## InLaGeS₄ (P2₁, no. 4), hole carriers
r2SCAN + SOC results
600 K Seebeck coefficient when doped to 1e+18 carriers per cubic centimeter: 627 μV/K
600 K Seebeck coefficient when doped to 1e+19 carriers per cubic centimeter: 429 μV/K
600 K Seebeck coefficient when doped to 1e+20 carriers per cubic centimeter: 235 μV/K
600 K Seebeck coefficient when doped to 1e+21 carriers per cubic centimeter: 76 μV/K

## CdPb₂I₆ (P3̄1m, no. 162)
r2SCAN+D3(BJ) results
lowest zone-center optical phonon frequency (negative if imaginary): 17.41 cm^-1

## VSnBaF₆ (P1, no. 1)
r2SCAN + SOC results
magneto-crystalline anisotropy energy density K_MCA: 0.011 MJ/m³
magnetic anisotropy energy (MAE): 0.0091 meV per magnetic atom
total spin magnetisation (μ₀M_spin): 0.25 T

## AlCr₂C MAX phase, Pd as a dilute alloying solute
DFT-r2SCAN results
remark: it replaces Al; with a chemical potential of -0.51 eV for the replaced atom
solution energy E_sol (elemental solute reference): -0.14 eV

## monoclinic Cr₃Se₄ (C2/m, no. 12)
DFT-HSE06 results
calculated E_g (one spin channel): 2.14 eV

## Pt₂KS₃ (R3̄m, no. 166), As substituting for S (AsS)
r2SCAN with HSE06 band edges results
full width at half maximum of the emission band at room temperature for hole capture at charge -1: 0.28 eV

## Hf₅S₈ (R3̄m, no. 166)
DFT-HSE06 results
calculated band gap E_g: 0.00 eV

## NiMnCo₂B₂ (Fmm2, no. 42), +1.5% shear, axes [001] and [100]
DFT-PBEsol results
lowest zone-center optical phonon frequency (negative if imaginary): 119.6 cm^-1

## MoPt2-type Pt₂W, uniaxially strained by -1.5% along [100]
EAM (force field) results
remark: without LO-TO splitting
ω_max(Γ): 135 cm^-1

## Y2In5Ga (Pbam)
DFT-r2SCAN results
absorption cross section per particle volume (C_abs/V) for a small sphere immersed in water, 400 to 700 nm: 12 μm²/μm³
absorption cross section per particle volume (C_abs/V) for a small sphere immersed in water, 700 to 1350 nm: 3.5 μm²/μm³

## TaNb2In (Cmmm)
DFT-r2SCAN results
L* value: 78
CIELAB a* (+ red, − green): 1
colour coordinate b*: -1
C*: 2

## Sn₂MgO₃ (Pnma, no. 62), conduction electrons
r2SCAN + SOC results
maximum power factor divided by relaxation time at room temperature with a Seebeck coefficient magnitude of at least 100 μV/K: 5.8 ×10¹⁰ W/(m K² s)
maximum power factor divided by relaxation time at 600 K with a Seebeck coefficient magnitude of at least 100 μV/K: 26 ×10¹⁰ W/(m K² s)

## RbTcO3 (P-1)
DFT-r2SCAN results
remark: With all its spins parallel, the crystal lies 35 meV per spin above this order in r2SCAN, which is far less than in the model. So its spins don't follow the model, and none of these values can be relied on
average spin moment per Tc atom including induced moments: 0.46 μB

## Mo₃InN₅ (P31m, no. 157)
DFT-r2SCAN results
enthalpy of formation: -0.38 eV per atom

## InCo (P6/mmm, no. 191)
DFT-r2SCAN results
magnetization M: 0.80 μB per atom

## CsIn(HPO4)2 (P-1)
DFT-HSE06 results
calculated band gap E_g: 6.08 eV

## V₂Hf₃Ge₃ (P6₃/mcm, no. 193)
DFT-r2SCAN results
mean E_vac for a set of vacancies: 2.28 eV

## RbK2Cu2F7 (I4/mmm)
r2SCAN+U results
energy above the convex hull: 23 meV/atom
volumetric mass density: 3.98 g/cm^3

## η-Ni₃Ti (P6₃/mmc, no. 194), conduction electrons
r2SCAN + SOC results
remark: The undoped crystal's own electrons and holes change the coefficient by 10 μV/K or more up to 10²¹ per cm³ at 300 K, up to 10²¹ at 600 K and up to 10²¹ at 900 K, and the second set's often at heavier doping and lower temperature too. Those values, of which some even have their sign reversed, hang on the overlap, and on giving electrons and holes the same relaxation time
300 K Seebeck coefficient when doped to 1e+18 carriers per cubic centimeter: -2 μV/K
300 K Seebeck coefficient when doped to 1e+19 carriers per cubic centimeter: -2 μV/K

## MoBi₂O₆ (Cmce, no. 64), hole carriers
r2SCAN + SOC results
remark: The undoped crystal's own electrons and holes change the coefficient by 10 μV/K or more up to 10¹⁹ per cm³ at 600 K and up to 10²⁰ at 900 K, and the second set's often at heavier doping and lower temperature too. Those values, of which some even have their sign reversed, hang on the gap, and on giving electrons and holes the same relaxation time. r2SCAN usually makes a gap too narrow
maximum S²σ/τ at room temperature: 29 ×10¹⁰ W/(m K² s)
maximum S²σ/τ at 600 K: 46 ×10¹⁰ W/(m K² s)
maximum S²σ/τ at 900 K: 52 ×10¹⁰ W/(m K² s)

## CePO4 (P6222)
r2SCAN+U results
B/G: 2.08
longitudinal speed of sound: 6.36 km s⁻¹
sound velocity v_T (shear mode): 3.45 km s⁻¹
average sound speed v_avg: 3.85 km s⁻¹
Debye temp.: 455 K
κ_ph,min: 1.2 W/m-K

## LiPaNS (R-3m)
DFT-r2SCAN results
magnetization M: 0.00 μB per atom

## KRbB₂Br₈ (R3̄, no. 148)
r2SCAN+rVV10 results
enthalpy of formation: -1.07 eV per atom

## InCdKAs₂ (Pnma, no. 62)
HSE06+D3 results
calculated minimum direct energy gap: 0.39 eV
volumetric mass density: 5.21 g/cm^3

## α-Zr (P6₃/mmc, no. 194), Al as a dilute alloying solute
DFT-r2SCAN results
remark: it replaces Zr
solution energy E_sol (elemental solute reference): -0.90 eV
E_sol at the solubility limit: 0.34 eV
solute relaxation volume: -9.3 Å³ per solute atom
maximum binding energy between the solute and a neighbouring vacancy: -0.05 eV

## CaCu3HfTc3O12 (P21/m)
r2SCAN+U results
net moment per magnetic atom from an unconstrained noncollinear calculation: 0.33 μB

## AcTe₃ (Cmcm, no. 63)
r2SCAN+rVV10 results
enthalpy of formation: -1.25 eV per atom

## YAu3B2 (P6/mmm)
DFT-HSE06 results
calculated band gap E_g: 0.00 eV

## (213̄4)-oriented VCaO₂ surface (R3̄m, no. 166), VCaO2-terminated, with VCaO2 beneath, from the bulk band edges
DFT-HSE06 results
surface ionization potential (IP): 2.82 eV

## Sc2Fe2In (C2/m)
DFT-r2SCAN results
intensity reflection coefficient at 450 nm: 47 %
intensity reflection coefficient at 550 nm: 51 %
intensity reflection coefficient at 633 nm: 52 %
intensity reflection coefficient at 650 nm: 53 %

## C10H10Cl2O3 (P21)
DFT-HSE06 results
calculated minimum direct energy gap: 5.03 eV
calculated band gap including spin-orbit coupling: 5.01 eV

## AlAuFe₂ (I4/mmm, no. 139)
DFT-r2SCAN results
avg. Bader charge (Fe): 0.17 e
avg. Bader charge (Au): -1.94 e
avg. Bader charge (Al): 1.61 e